crystal & space group & functional & result \\
\hline
WMoPt2 & P4/mmm & PET-OMat-S (machine-learned potential) & unit cell volume 61.92 Å³; number of formula units Z 1 \\
TaNbP4 & Cm & DFT-PBEsol & unit cell volume 187.1 Å³; number of formula units Z 2 \\
VSnS2Se2 & P-3m1 & BEEF-vdW & unit cell volume (6 atoms) 145.7 Å³ \\
Ga3NPAs & P3m1 & PET-OMat-S (machine-learned potential) & unit cell volume 111.7 Å³; number of atoms in the cell 6; volume per atom 18.62 Å³ \\